DFT results

formula; symmetry; system; method; remark; result
tetragonal TiNb2Mo; #123; -; DFT (r2SCAN); -; "interband ε2 (3 eV) 19; interband ε2 (5 eV) 19"
trigonal tellurium disulfide; #164; +1.5% equibiaxial strain in (0001); r2SCAN+D3(BJ); doubtful: the gap is so narrow that the bands may be crossed or inverted; calculated smallest direct gap 0.461 eV
Gd7Pd3; P63mc; -; DFT (r2SCAN); -; "electrons per atom (filled shells, Gd 5d) 2.1; band centre from the Fermi level (filled shells, Gd 5d) -1.65 eV; electrons per atom (filled shells, Gd 4f) 7.0; band centre from the Fermi level (filled shells, Gd 4f) -5.73 eV; electrons per atom (filled shells, Pd 4d) 9.2; band centre from the Fermi level (filled shells, Pd 4d) -3.67 eV"
monoclinic SrAu2Sn2; #11; -; DFT (r2SCAN); metallic, and in good metals electrons carry most of the heat; "bulk over shear modulus 4.35; longitudinal sound speed 3.09 km/s; transverse sound speed 1.30 km/s; mean sound speed 1.47 km/s; Debye temperature 149 K; minimum lattice thermal conductivity 0.37 W/(m K)"
S2Cl2; Fdd2; -; r2SCAN+rVV10; -; energy of formation -0.27 eV per atom
tetragonal BaSrCu2Se2F2; #99; interstitial H (H_i); hybrid DFT (HSE06); further charges may be stable; "transition level above valence band (+1/-1) 1.12 eV; transition level below conduction band (+1/-1) 1.41 eV"
hexagonal MoNi5; #189; -; DFT (r2SCAN); -; net moment 0.12 μB per atom
monoclinic FeInCrF6; #5; -; r2SCAN+U; -; "elastic constant (C44) 10.6 GPa; elastic constant (C55) 9.9 GPa; elastic constant (C66) 3.0 GPa; elastic constant (C15) -3.6 GPa; elastic constant (C25) 3.9 GPa; elastic constant (C35) 0.0 GPa"
tetragonal Bi2OS2; #129; -; r2SCAN + SOC; -; "valence spin splitting 0.00 meV; valence spin splitting coefficient α 0.00 eV Å; conduction spin splitting 0.00 meV; conduction spin splitting coefficient α 0.00 eV Å"
orthorhombic Cu2VO3; #38; -; r2SCAN+U; -; "largest atomic moment 1.37 μB; magnetisation 0.18 T; size of the spin polarisation at Fermi level 93 %; lead of parallel spins over the best other order 11 meV per magnetic atom"
V2NiPd6; Fmmm; -; DFT (r2SCAN); -; states at the Fermi level 0.70 per eV per atom
orthorhombic Ir4Mg3Si; #69; -; DFT (r2SCAN); -; volume 14.0 Å³ per atom
anti-NiAs-type niobium nitride; -; -; DFT (r2SCAN); -; "mean on site force constant (Nb) 382 N/m; mean on site force constant (N) 238 N/m"
tetragonal YSc3Ru2; #123; -; DFT (r2SCAN); -; "plasma frequency 3.59 eV; rms Fermi velocity 3.80 ×10⁵ m/s; resistivity times mean free path 15.6 ×10⁻¹⁶ Ω m²; lowest plasma frequency 3.27 eV; highest plasma frequency 3.74 eV; resistivity times mean free path along best axis 14.7 ×10⁻¹⁶ Ω m²"
hexagonal Hf4AlC2P; #187; -; DFT (r2SCAN); -; "permittivity at 633 nm (ε1) 3.1; permittivity at 633 nm (ε2) 18"
orthorhombic Ca4Cu5O10; #67; -; DFT (r2SCAN); -; "mean Bader basin volume (Ca) 11.5 Å³; mean Bader basin volume (Cu) 10.8 Å³; mean Bader basin volume (O) 13.2 Å³"